crystal; space group; system; method; calculated smallest direct gap [eV]
CS14; R-3m, No. 166; P = 1.5 GPa; HSE06+D3(BJ); 3.351
C12H10Cl2HgN2O4; P-1, No. 2; P = 2 GPa; HSE12; 3.542